At the r2SCAN meta-GGA level, La1 Sc3 (Imm2, #44) shows an interband part of Im ε(ω) at a photon energy of 0.5 eV of 99, an interband part of Im ε(ω) at a photon energy of 0.75 eV of 65, an interband part of Im ε(ω) at a photon energy of 1 eV of 42, an interband part of Im ε(ω) at a photon energy of 1.25 eV of 35, an interband part of Im ε(ω) at a photon energy of 1.5 eV of 27 and an interband part of Im ε(ω) at a photon energy of 2 eV of 22.

According to r2SCAN meta-GGA, Ag1 Pd5 Si1 (P4/mmm, #123) has an interband part of Im ε(ω) at a photon energy of 3 eV of 11 and an interband part of Im ε(ω) at a photon energy of 5 eV of 5.2.

At the r2SCAN meta-GGA level, Rh5 Si2 Y1 (Immm, #71) shows an interband part of Im ε(ω) at a photon energy of 0.5 eV of 86, an interband part of Im ε(ω) at a photon energy of 0.75 eV of 53, an interband part of Im ε(ω) at a photon energy of 1 eV of 47, an interband part of Im ε(ω) at a photon energy of 1.25 eV of 34, an interband part of Im ε(ω) at a photon energy of 1.5 eV of 28 and an interband part of Im ε(ω) at a photon energy of 2 eV of 20.

According to r2SCAN meta-GGA, La1 Pd2 Sc1 Sn2 (P-3m1, #164) has an interband part of Im ε(ω) at a photon energy of 3 eV of 9.4 and an interband part of Im ε(ω) at a photon energy of 5 eV of 9.9.

At the r2SCAN meta-GGA level, Ag8 Au1 Mg2 (C2/m, #12) shows an interband part of Im ε(ω) at a photon energy of 0.5 eV of 112, an interband part of Im ε(ω) at a photon energy of 0.75 eV of 48, an interband part of Im ε(ω) at a photon energy of 1 eV of 18, an interband part of Im ε(ω) at a photon energy of 1.25 eV of 8.7, an interband part of Im ε(ω) at a photon energy of 1.5 eV of 5.1 and an interband part of Im ε(ω) at a photon energy of 2 eV of 2.7.

At the r2SCAN meta-GGA level, As2 Si1 Zn1 (R3m, #160) shows an interband part of Im ε(ω) at a photon energy of 0.5 eV of 6.3, an interband part of Im ε(ω) at a photon energy of 0.75 eV of 2.5, an interband part of Im ε(ω) at a photon energy of 1 eV of 4.4, an interband part of Im ε(ω) at a photon energy of 1.25 eV of 4.0, an interband part of Im ε(ω) at a photon energy of 1.5 eV of 3.1 and an interband part of Im ε(ω) at a photon energy of 2 eV of 3.9.

According to r2SCAN meta-GGA, Au1 Co4 Zr1 (F-43m, #216) has an interband part of Im ε(ω) at a photon energy of 3 eV of 17 and an interband part of Im ε(ω) at a photon energy of 5 eV of 9.5.

According to r2SCAN meta-GGA, Ag1 Ba1 Pd1 Sn2 (P4/nmm, #129) has an interband part of Im ε(ω) at a photon energy of 0.5 eV of 47, an interband part of Im ε(ω) at a photon energy of 0.75 eV of 34, an interband part of Im ε(ω) at a photon energy of 1 eV of 27, an interband part of Im ε(ω) at a photon energy of 1.25 eV of 21, an interband part of Im ε(ω) at a photon energy of 1.5 eV of 18 and an interband part of Im ε(ω) at a photon energy of 2 eV of 11.

At the r2SCAN meta-GGA level, Ga2 Ta2 Y1 (I4/mmm, #139) shows an interband part of Im ε(ω) at a photon energy of 3 eV of 18 and an interband part of Im ε(ω) at a photon energy of 5 eV of 8.6.

At the r2SCAN meta-GGA level, LaCu2Al2 (I4/mmm) shows an interband part of Im ε(ω) at a photon energy of 0.5 eV of 44, an interband part of Im ε(ω) at a photon energy of 0.75 eV of 37, an interband part of Im ε(ω) at a photon energy of 1 eV of 39, an interband part of Im ε(ω) at a photon energy of 1.25 eV of 20, an interband part of Im ε(ω) at a photon energy of 1.5 eV of 15 and an interband part of Im ε(ω) at a photon energy of 2 eV of 15.

At the r2SCAN+rVV10 level, Cu3 Pt3 Te8 (R-3m, #166) shows an interband part of Im ε(ω) at a photon energy of 3 eV of 8.8 and an interband part of Im ε(ω) at a photon energy of 5 eV of 10.

According to r2SCAN meta-GGA, As1 C1 Ti3 (Cmcm, #63) has an interband part of Im ε(ω) at a photon energy of 0.5 eV of 41, an interband part of Im ε(ω) at a photon energy of 0.75 eV of 39, an interband part of Im ε(ω) at a photon energy of 1 eV of 33, an interband part of Im ε(ω) at a photon energy of 1.25 eV of 30, an interband part of Im ε(ω) at a photon energy of 1.5 eV of 26 and an interband part of Im ε(ω) at a photon energy of 2 eV of 18.

At the r2SCAN meta-GGA level, Ce1 Cu2 Ge2 La1 (P-3m1, #164) shows an interband part of Im ε(ω) at a photon energy of 3 eV of 12 and an interband part of Im ε(ω) at a photon energy of 5 eV of 10.

According to r2SCAN meta-GGA, Ca4ZrPd5 (P4/mmm) has an interband part of Im ε(ω) at a photon energy of 0.5 eV of 46, an interband part of Im ε(ω) at a photon energy of 0.75 eV of 69, an interband part of Im ε(ω) at a photon energy of 1 eV of 54, an interband part of Im ε(ω) at a photon energy of 1.25 eV of 29, an interband part of Im ε(ω) at a photon energy of 1.5 eV of 16 and an interband part of Im ε(ω) at a photon energy of 2 eV of 8.8.

At the r2SCAN meta-GGA level, C2 Ge1 Hf4 (Cmcm, #63) shows an interband part of Im ε(ω) at a photon energy of 0.5 eV of 44, an interband part of Im ε(ω) at a photon energy of 0.75 eV of 23, an interband part of Im ε(ω) at a photon energy of 1 eV of 21, an interband part of Im ε(ω) at a photon energy of 1.25 eV of 23, an interband part of Im ε(ω) at a photon energy of 1.5 eV of 18 and an interband part of Im ε(ω) at a photon energy of 2 eV of 12.

According to r2SCAN meta-GGA, As2 Pd1 Sn1 (C2/m, #12) has an interband part of Im ε(ω) at a photon energy of 3 eV of 20 and an interband part of Im ε(ω) at a photon energy of 5 eV of 7.0.